## SnInLiTe₃Se (P1)
r²SCAN results
volume of the unit cell (7 atoms): 235.4 Å³